First-principles data

MnFe4Ga [P3m1] / r2SCAN meta-GGA / unit-cell volume (Z = 1) 72.18 Å³
Tm3BO6 [Cmc21] / r2SCAN meta-GGA / unit-cell volume 461.2 Å³ / number of formula units Z 4
SrZnTe2 [Pnma] / r²SCAN+rVV10 / unit cell volume (16 atoms) 507.0 Å³ / volume per atom 31.69 Å³
Ti4Sb2O [I4/mmm] / r2SCAN meta-GGA / unit cell volume (Z = 2) 241.6 Å³
hafnium trichloride [P-31m] / DFT-LDA / conventional cell volume (8 atoms) 174.5 Å³
ZrTiS2Se2 [P-3m1] / PBE+D3(BJ) / volume of the conventional unit cell 126.8 Å³ / number of formula units Z 1
Y12Co6Bi [Im-3] / r2SCAN meta-GGA / unit cell volume (Z = 2) 929.5 Å³
Ca2Pt2Cd [Immm] / BEEF-vdW / volume of the unit cell 234.3 Å³ / number of formula units Z 2
α-cristobalite germanium dioxide [P41212] / rev-vdW-DF2 / volume of the conventional unit cell (Z = 4) 172.7 Å³
Mg6Rh2Pt [P-3m1] / r2SCAN meta-GGA / cell volume (Z = 1) 149.4 Å³ / volume per atom 16.59 Å³
SrMg2Y [P4/mmm] / DFT-LDA / unit cell volume 116.4 Å³ / number of atoms in the cell 4
Sb2Te2O7 [C2/m] / HSE06 hybrid DFT / volume of the unit cell (22 atoms) 379.2 Å³
BaSrCa2Cu [P4/mmm] / DFT (PBEsol) / unit-cell volume 200.1 Å³ / number of formula units Z 1
K2Mg2Be3F12 [P213] / r2SCAN meta-GGA / volume of the unit cell (76 atoms) 957.6 Å³
Ba3TiSn2O9 [P-3m1] / HSE06 hybrid DFT / conventional cell volume 202.6 Å³ / number of formula units Z 1
PtGe3SSe3 [Cm] / PET-OMat-S (machine-learned potential) / volume of the unit cell (16 atoms) 396.3 Å³